Simulation summary

CdZnTe2 in Pmc2_1, No. 26; DFT (LDA); unit-cell volume 242.5 Å³; number of formula units Z 2
TaScFeO5 in P2_1/c, No. 14; r2SCAN+U; unit-cell volume 361.9 Å³; number of atoms in the cell 32
In4NAsSb2 in P3m1, No. 156; DFT-r2SCAN; unit-cell volume 225.8 Å³; number of atoms in the cell 8; volume per atom 28.23 Å³
beta1-NiZn in P4/mmm; DFT-PBE; unit-cell volume (Z = 1) 24.24 Å³